Task: estimate the r2SCAN meta-GGA result for cubic MnCu3Se4 (P-43m, #215).
Answer: N(E_F) 0.50 per eV per atom

Q: What does r2SCAN meta-GGA give for monoclinic Zn11RhSr (C2/m, #12)?
A: The N(E_F) is 0.36 per eV per atom.

Task: estimate the r2SCAN meta-GGA result for tetragonal AuIr3Y2Si4 (P-4m2, #115).
Answer: N(E_F) 0.48 per eV per atom

Task: estimate the r2SCAN meta-GGA result for trigonal Ga2Ti7 (P-3m1, #164).
Answer: N(E_F) 0.96 per eV per atom